YSc5Ir6 (Cmmm) | r2SCAN | conventional cell volume (Z = 2) 411.4 Å³
In3AlN3As (Cm, monoclinic) | HSE06 | conventional cell volume 264.2 Å³ | number of formula units Z 2
SiTeSe (I212121, orthorhombic) | r2SCAN+rVV10 | conventional cell volume 353.8 Å³ | number of atoms in the cell 12
Mn2YBiO6 (R3, rhombohedral) | PBEsol | conventional cell volume (hexagonal axes) 346.7 Å³ | number of formula units Z 3 | volume per atom 11.56 Å³
BaSc4Al5 (P4/mmm, tetragonal) | PBEsol | conventional cell volume 210.0 Å³ | number of formula units Z 1
BaHfTi2O7 (Imma, orthorhombic) | MACE-MPA-0 (machine-learned potential) | conventional cell volume 556.3 Å³ | number of formula units Z 4 | volume per atom 12.64 Å³
cubic antiperovskite Sr3SnO | PBEsol | conventional cell volume 132.6 Å³ | number of atoms in the cell 5
GaAl3N4 (I-42m) | PBEsol | conventional cell volume 171.1 Å³ | number of formula units Z 2